First-principles data

Crystal & Space group & System & Method & Result \\
\hline
CaZr(BO3)2 & R-3 & - & DFT-r2SCAN & electrons per atom (filled shells, Zr 4d) 1.7; band centre from the valence band top (filled shells, Zr 4d) -3.46 eV; electrons per atom (filled shells, B 2p) 1.0; band centre from the valence band top (filled shells, B 2p) -4.22 eV; electrons per atom (filled shells, O 2p) 5.0; band centre from the valence band top (filled shells, O 2p) -2.50 eV \\
ordered Hg$_{0.75}$Zn$_{0.25}$Se & R3m, #160 & - & PET-OMat-S (machine-learned potential) & volume 29.0 Å³/atom \\
YSe$_2$ & P2$_1$/c, #14 & holes & HSE06 with spin–orbit coupling & Seebeck coefficient at 600 K (doping 1e+18 per cm³) 565 μV/K; Seebeck coefficient at 600 K (doping 1e+19 per cm³) 407 μV/K; Seebeck coefficient at 600 K (doping 1e+20 per cm³) 210 μV/K; Seebeck coefficient at 600 K (doping 1e+21 per cm³) 41 μV/K \\
Cs$_2$Pt & P$\bar{3}$m1, #164 & - & HSE06+D3 & calculated least direct gap 2.24 eV; density 6.34 g/cm³; energy above competing phases 144 meV/atom \\
filled skutterudite LaCo$_4$Sb$_{12}$ & - & - & DFT-r2SCAN & states at Fermi level with spin-orbit coupling 0.38 per eV per atom \\
YScCuAg & P4mm, #99 & - & DFT-r2SCAN & interband ε2 (3 eV) 6.6; interband ε2 (5 eV) 7.0 \\
Zn$_2$VN$_3$ & Cmc2$_1$, #36 & - & HSE06 with spin-orbit coupling, on the junction's k-mesh & calculated band gap of the junction's crystal, with spin-orbit coupling 2.34 eV \\
C$_{16}$H$_{20}$MnN$_8$O$_6$ & P$\bar{1}$, #2 & - & r2SCAN+rVV10 shifted to the HSE06 gap & refractive index at 589 nm (at 37° from c) 1.46; refractive index at 589 nm (at 41° from a) 1.68; refractive index at 589 nm (at 25° from b) 1.83 \\